DFT results

Formula  Space group  Case  Method  Remark  Result
trigonal Al2NP  #156  -  PET-MAD-S 1.6 (machine-learned potential)  -  B0 124 GPa
hexagonal MoZnN2  #186  -  r²SCANh  -  net magnetization 0.00 Bohr magnetons per atom
InSbTe3  R3m  +4.5% shear strain between [1-100] and [0001]  TASK  -  computed electronic band gap 0.27 eV
rhombohedral BiLa3S6  #148  at 600 K  r²SCAN+rVV10  -  phonon thermal conductivity along the a axis 1.5 W/mK; lattice thermal conductivity κl in the b direction 1.5 W/mK; c-axis phonon thermal conductivity kph 1.3 W/mK
hexagonal Bi5TiLa3 (0001)  #193  half a plane of TiBi2 termination above La3Bi3  r²SCAN+rVV10  -  surface energy 0.97 J/m^2
hexagonal PtBa  #194  -  r²SCAN+SOC  The undoped crystal's own electrons and holes change the coefficient by 10 μV/K or more up to 10²¹ per cm³ at 300 K, up to 10²¹ at 600 K and up to 10²¹ at 900 K, and the second set's often at heavier doping and lower temperature too. Those values, of which some even have their sign reversed, hang on the overlap, and on giving electrons and holes the same relaxation time. HSE06 gives these bands no gap  intrinsic a-axis conductivity normalised by the relaxation time τ at 300 K 83 ×10¹⁸ per Ω m s; intrinsic a-axis conductivity normalised by the relaxation time τ at 600 K 83 ×10¹⁸ per Ω m s; intrinsic a-axis conductivity normalised by the relaxation time τ at 900 K 85 ×10¹⁸ per Ω m s; intrinsic c-axis conductivity normalised by the relaxation time τ at 300 K 110 ×10¹⁸ per Ω m s; intrinsic c-axis conductivity normalised by the relaxation time τ at 600 K 130 ×10¹⁸ per Ω m s; intrinsic c-axis conductivity normalised by the relaxation time τ at 900 K 160 ×10¹⁸ per Ω m s
monoclinic Ru7Cr3  #12  -  r2SCAN meta-GGA  -  ρ 11.01 g/cc; mean distance to the closest neighbouring atom 2.597 Å; a 13.51 Å; lattice parameter b 3.740 Å; c-axis length 5.272 Å; lattice parameter β (conventional cell) 102.0 degrees
orthorhombic Pd3Te2 (110)  #63  -  BEEF-vdW, on RPBE's structures  -  ΔE_ads of H* (DFT, BEEF-vdW) 0.09 eV; ΔE_ads of S* (DFT, BEEF-vdW) -0.50 eV; ΔE_H* − ΔE_S* from BEEF-vdW 0.59 eV